First-principles data

| formula | space group | system | method | theoretical band gap [eV] |
|---|---|---|---|---|
| RuAsTe | P21/c | +1.8% shear, axes [100] and [010] | HSE06 | 1.69 |